hexagonal samarium manganese aluminum sulfide (Sm3MnAlS7) (P63, No. 173), (10-10) face, outermost layer a half layer of Mn, subsurface 2 S by r²SCAN (remark: 4f levels left out) -> empty surface state depth below EC 0.10 eV, mean of the two principal surface stresses (tension positive) -0.2 N/m